Simulation summary

Q: What does r2SCAN+U give for C1 Cr1 Li2 O7 P1 in P2_1?
A: The density-of-states mass of conduction electrons is 15 m_0, the conduction band effective density of states N_c at 300 K is 1.4e+21 per cm³, the energy separation to the next conduction band of the same spin is 0.02 eV, the effective mass (holes) is 29 m_0, the density of states effective mass of holes is 15 m_0 and the effective density of states at the valence band edge at 300 K is 1.5e+21 per cm³.